Task: estimate the DFT (r2SCAN) result for ThSi2-type YbSi2.
Answer: energy of formation -0.56 eV/atom

Task: estimate the DFT (PBEsol) result for V2WRh in P4/mmm, tetragonal.
Answer: energy of formation -0.20 eV/atom